DFT results

Formula; Symmetry; Method; Theoretical direct band gap [eV]
strontium titanium fluoride Sr3Ti4F18; P-1; r2SCAN; 0.73